Simulation summary

Ga3 I8 K1 (space group C2/m, #12)
functional: r2SCAN+rVV10
shortest Ga–I distance: 2.54 Å
shortest K–I distance: 3.56 Å

Sr5Al4 (space group C2/m)
functional: r²SCAN
nearest-neighbour spacing d(Al–Al): 2.62 Å
shortest Sr–Al distance: 3.40 Å

La2Bi2O7 (space group Fd-3m)
functional: r²SCAN
shortest Bi–O distance: 2.22 Å
shortest La–O distance: 2.42 Å

GdFePoO6 (space group P-31c)
functional: r2SCAN+U
shortest Fe–O distance: 2.03 Å
shortest Po–O distance: 2.04 Å
shortest Gd–O distance: 2.35 Å

C10 Eu1 (space group Im-3, #204)
functional: r²SCAN
nearest-neighbour spacing d(C–C): 1.42 Å
shortest Eu–C distance: 2.97 Å

Ca1 Cl5 Mn1 Na1 (space group C2/c, #15)
functional: r2SCAN+U+rVV10
shortest Mn–Cl distance: 2.36 Å
shortest Ca–Cl distance: 2.67 Å
shortest Na–Cl distance: 2.80 Å

Ga4 Rh1 Zn1 (space group I4/mcm, #140)
functional: r²SCAN
shortest Rh–Zn distance: 2.47 Å
shortest Rh–Ga distance: 2.62 Å

I1 Mo1 O6 Rb1 (space group Pna21, #33)
functional: r²SCAN
shortest Mo–O distance: 1.72 Å
shortest I–O distance: 1.82 Å
shortest Rb–O distance: 2.92 Å

Cr3 Ni1 V4 (space group Pmmm, #47)
functional: r²SCAN
shortest V–Cr distance: 2.51 Å
shortest V–Ni distance: 2.53 Å

YMg14Ti (space group Pm)
functional: r²SCAN
nearest-neighbour spacing d(Mg–Mg): 3.00 Å
shortest Mg–Ti distance: 3.00 Å
shortest Y–Ti distance: 3.11 Å

Fe1 Ge4 La2 (space group Amm2, #38)
functional: r²SCAN
shortest Fe–Ge distance: 2.38 Å
nearest-neighbour spacing d(Ge–Ge): 2.60 Å
shortest La–Ge distance: 3.15 Å

Sr5Ni2 (space group C2/c)
functional: r²SCAN
shortest Sr–Ni distance: 3.00 Å